Computed values

| Formula | Symmetry | Theory | Range-separation parameter of the model dielectric function [Å⁻¹] |
|---|---|---|---|
| PbSb2O6-type calcium metaantimonate | P-31m, trigonal | a fit to the RPA's screening (on r2SCAN's bands) | 1.43 |